First-principles data

Calculations on a PbSn₀.₂₅Ti₀.₇₅O₃/PbZr₀.₂₅Ti₀.₇₅O₃ heterostructure on BiScO₃(001) with a dielectric-dependent hybrid + spin-orbit coupling yield a hole barrier from the first layer into the second of -0.0740 eV, a calculated first layer's gap of 2.54 eV and a calculated second layer's gap of 2.49 eV.
Calculations on LaAuGa6 in P4/mmm with DFT (r2SCAN) yield an elastic constant (C11) of 114 GPa, an elastic constant (C12) of 68.7 GPa, an elastic constant (C13) of 60.2 GPa, an elastic constant (C33) of 145 GPa, an elastic constant (C44) of 51.8 GPa and an elastic constant (C66) of 35.1 GPa.